We ran r²SCAN on tetragonal ScTiAg4 [P4/mmm] and found that its distance to the convex hull is 51 meV/atom, its E_coh per atom is 3.48 eV per atom, its total density of states (TDOS) at EF is 0.35 per eV per atom, its bare Sommerfeld coefficient is 4.98 mJ/(mol K²) and its D_calc is 8.19 g/cm³.
When orthorhombic FeNi5Pt6 [Immm] is calculated with r²SCAN, the distance to the convex hull is 3 meV/atom, the E_coh per atom is 5.36 eV per atom, the total density of states (TDOS) at EF is 0.89 per eV per atom, the bare Sommerfeld coefficient is 25.1 mJ/(mol K²), the D_calc is 15.87 g/cm³ and the ΔHf (incl. SOC) is -0.177 eV per atom.
We ran r²SCAN on BaFeSi3 [I4mm] and found that its distance to the convex hull is 291 meV/atom, its E_coh per atom is 4.24 eV per atom, its total density of states (TDOS) at EF is 0.53 per eV per atom, its bare Sommerfeld coefficient is 6.25 mJ/(mol K²) and its D_calc is 4.80 g/cm³.
We ran r2SCAN+rVV10 on YInTe2 [R-3m] and found that its distance to the convex hull is 19 meV/atom, its E_coh per atom is 4.14 eV per atom, its total density of states (TDOS) at EF is 0.016 per eV per atom, its bare Sommerfeld coefficient is 0.16 mJ/(mol K²), its D_calc is 5.73 g/cm³ and its ΔHf (incl. SOC) is -1.133 eV per atom.
When tetragonal Ca2BiAs2 [P4/mbm] is calculated with r2SCAN+rVV10, the distance to the convex hull is 89 meV/atom, the E_coh per atom is 3.56 eV per atom, the total density of states (TDOS) at EF is 0.29 per eV per atom, the bare Sommerfeld coefficient is 3.40 mJ/(mol K²), the D_calc is 5.75 g/cm³ and the ΔHf (incl. SOC) is -0.924 eV per atom.
We ran r²SCAN on orthorhombic Sc2Pt2Ge3 [Cmcm] and found that its distance to the convex hull is 159 meV/atom, its E_coh per atom is 5.26 eV per atom, its total density of states (TDOS) at EF is 0.33 per eV per atom, its bare Sommerfeld coefficient is 5.39 mJ/(mol K²), its D_calc is 9.39 g/cm³ and its ΔHf (incl. SOC) is -0.812 eV per atom.
When rhombohedral Ba2Ag15Ga2 [R-3m] is calculated with r²SCAN, the distance to the convex hull is 57 meV/atom, the E_coh per atom is 2.87 eV per atom, the total density of states (TDOS) at EF is 0.40 per eV per atom, the bare Sommerfeld coefficient is 18.1 mJ/(mol K²) and the D_calc is 8.60 g/cm³.
When hexagonal TiCrC2 [P63/mmc] is calculated with r²SCAN, the distance to the convex hull is 60 meV/atom, the E_coh per atom is 6.28 eV per atom, the total density of states (TDOS) at EF is 0.08 per eV per atom, the bare Sommerfeld coefficient is 0.76 mJ/(mol K²) and the D_calc is 5.65 g/cm³.
When Mg2Al3B10 [P6/mmm] is calculated with r²SCAN, the distance to the convex hull is 0.0 meV/atom, the E_coh per atom is 5.23 eV per atom, the total density of states (TDOS) at EF is 0.09 per eV per atom, the bare Sommerfeld coefficient is 3.0 mJ/(mol K²) and the D_calc is 2.99 g/cm³.
We ran r²SCAN on Sr2Pd6Bi [C2/m] and found that its distance to the convex hull is 45 meV/atom, its E_coh per atom is 3.90 eV per atom, its total density of states (TDOS) at EF is 0.51 per eV per atom, its bare Sommerfeld coefficient is 10.89 mJ/(mol K²), its D_calc is 9.08 g/cm³ and its ΔHf (incl. SOC) is -0.493 eV per atom.
We ran r²SCAN on tetragonal Ta5Mn [P4/mmm] and found that its distance to the convex hull is 52 meV/atom, its E_coh per atom is 7.17 eV per atom, its total density of states (TDOS) at EF is 0.81 per eV per atom, its bare Sommerfeld coefficient is 11.46 mJ/(mol K²), its D_calc is 15.84 g/cm³ and its ΔHf (incl. SOC) is -0.005 eV per atom.
We ran r²SCAN on orthorhombic Hf3NiRu2GaAl2 [Amm2] and found that its distance to the convex hull is 60 meV/atom, its E_coh per atom is 5.83 eV per atom, its total density of states (TDOS) at EF is 0.54 per eV per atom, its bare Sommerfeld coefficient is 11.52 mJ/(mol K²), its D_calc is 10.47 g/cm³ and its ΔHf (incl. SOC) is -0.683 eV per atom.
When orthorhombic LaRe2Si2 [Imma] is calculated with r²SCAN, the distance to the convex hull is 0.0 meV/atom, the E_coh per atom is 6.26 eV per atom, the total density of states (TDOS) at EF is 0.31 per eV per atom, the bare Sommerfeld coefficient is 3.70 mJ/(mol K²), the D_calc is 10.17 g/cm³ and the ΔHf (incl. SOC) is -0.569 eV per atom. In experiments on it, the density is 10.42 g/cm³ (single crystal, X-ray density, X-ray diffraction).
We ran r²SCAN on MgHf2Cu6 [P6/mmm] and found that its distance to the convex hull is 103 meV/atom, its E_coh per atom is 4.26 eV per atom, its total density of states (TDOS) at EF is 0.57 per eV per atom, its bare Sommerfeld coefficient is 12.06 mJ/(mol K²), its D_calc is 9.54 g/cm³ and its ΔHf (incl. SOC) is -0.060 eV per atom.
When tetragonal FeRu2Al3 [P4/mmm] is calculated with r²SCAN, the distance to the convex hull is 62 meV/atom, the E_coh per atom is 5.25 eV per atom, the total density of states (TDOS) at EF is 0.32 per eV per atom, the bare Sommerfeld coefficient is 4.56 mJ/(mol K²) and the D_calc is 7.10 g/cm³.
We ran r2SCAN+rVV10 on monoclinic Ag7Te3Se [Cm] and found that its distance to the convex hull is 45 meV/atom, its E_coh per atom is 2.99 eV per atom, its total density of states (TDOS) at EF is 0.39 per eV per atom, its bare Sommerfeld coefficient is 10.1 mJ/(mol K²), its D_calc is 7.63 g/cm³ and its ΔHf (incl. SOC) is -0.042 eV per atom.